Calculated properties

At the the study of a defect (r²SCAN, against HSE06's band edges) level, a Li-for-Zn substitution in CdZnS₂ (space group P-4m2) shows a dopant formation energy at mid-gap of 0.13 eV.